Simulation summary

Calculations on AgAlSnSe4 (Imma) with PBEsol yield a unit cell volume (28 atoms) of 661.3 Å³.
With PBEsol, we obtain for MnZnTe2 (P-4m2) a unit cell volume of 113.4 Å³ and a number of atoms in the cell of 4.
With rev-vdW-DF2, we obtain for Ca2SOCl2 (C2) a unit cell volume (12 atoms) of 269.5 Å³.
With vdW-DF-cx, we obtain for BiSbSe2Te (P21/m) a unit cell volume (10 atoms) of 291.9 Å³ and a volume per atom of 29.19 Å³.
With LAK, we obtain for RbZn4P3 (R-3m) a unit cell volume (hexagonal axes, Z = 3) of 512.4 Å³.
With r2SCAN, we obtain for CrGeO2 (R-3m) a unit cell volume (hexagonal axes, Z = 3) of 140.4 Å³ and a volume per atom of 11.70 Å³.
With r2SCAN, we obtain for ZrNbGa2Al2 (C2/m) a unit cell volume (24 atoms) of 403.0 Å³.
Calculations on 1T-platinum(IV) selenide with LDA yield a unit cell volume (Z = 1) of 57.50 Å³ and a volume per atom of 19.17 Å³.
With r²SCAN+rVV10, we obtain for Y8Ge3Te5 (R-3m) a unit cell volume (hexagonal axes, Z = 3) of 1335 Å³ and a volume per atom of 27.81 Å³.
With r2SCAN, we obtain for Sc6Zr2N7 (Fm-3m) a unit cell volume of 741.6 Å³ and a number of atoms in the cell of 60.
With EAM (force field), we obtain for WPd3 (Pm-3n) a unit cell volume of 128.3 Å³, a number of atoms in the cell of 8 and a volume per atom of 16.03 Å³.
With PBE, we obtain for SnO2 (Fd-3m) a unit cell volume (24 atoms) of 714.0 Å³.
Calculations on ZrNiGe (Pnma) with PBE yield a unit cell volume (Z = 4) of 189.1 Å³.
Calculations on Sr2NiPt3Sb4 (P-4m2) with r2SCAN yield a unit cell volume (Z = 1) of 228.8 Å³.
Calculations on Ca4SiGe7 (R3m) with PBEsol yield a unit cell volume (hexagonal axes) of 840.2 Å³ and a number of formula units Z of 3.
With PET-OMat-S (machine-learned potential), we obtain for GeSi3O8 (P2/m) a unit cell volume of 101.4 Å³ and a number of formula units Z of 1.